Simulation summary

- B-tantalum pentoxide, Hf_Ta: r2SCAN with HSE06 band edges Franck-Condon shift dFC for capture of an electron by a center of charge 0 1.20 eV, average phonon energy ⟨ħω⟩ for electron trapping at a defect of charge 0 52 meV, lower bound on the electron–phonon coupling strength (Huang–Rhys S) for electron capture at defect charge 0 23.0, classical NMP barrier (e⁻ capture, initial charge state 0) 1.41 eV, Eem (radiative e⁻ capture, initial charge 0) 2.61 eV